Simulation summary

Crystal & Space group & Method & Result & experiment \\
\hline
Co$_2$MnFe$_2$HfO$_8$ & #12 & r²SCAN+U & crystal density 6.09 g/cc & - \\
Mn$_3$WO$_6$ & #146 & PBE & calculated lowest direct bandgap 1.08 eV & - \\
Cs$_2$FeNiH$_6$ & #225 & r²SCAN+rVV10 & calculated energy gap 0.00 eV & - \\
β-lithium aluminide & - & PBE & calculated energy gap 0.00 eV & band gap = 0 eV (NaTl type, metallic, no gap) \\